Computed values

compound & space group & theory & result \\
\hline
Cd1 Ge2 N4 Sn1 & #8 & MACE-MPA-0+D3(BJ) (machine-learned potential) & volume of the unit cell (16 atoms) 219.2 Å³; volume per atom 13.70 Å³ \\
Co1 Hg1 Mg2 Zn2 & #12 & DFT-PBEsol & unit-cell volume 193.1 Å³; number of atoms in the cell 12; volume per atom 16.09 Å³ \\
Pd1 Zn1 & #166 & DFT-PBE & volume of the conventional unit cell (hexagonal axes) 88.71 Å³; number of atoms in the cell 6; volume per atom 14.79 Å³ \\
Hg3SeTe2 & I-4m2 & DFT-PBEsol & unit cell volume (Z = 2) 393.1 Å³ \\
Ge1 Nb8 & #69 & DFT (r2SCAN) & conventional cell volume 636.8 Å³; number of formula units Z 4; volume per atom 17.69 Å³ \\
As1 W1 & #186 & DFT-PBEsol & unit-cell volume 67.57 Å³; number of formula units Z 2 \\
Co1 Cu2 O5 Sc1 & #12 & r²SCAN+U & unit cell volume 396.4 Å³; number of atoms in the cell 36 \\
In1 Sb1 Sn1 & #156 & DFT-PBEsol & conventional cell volume (3 atoms) 84.72 Å³ \\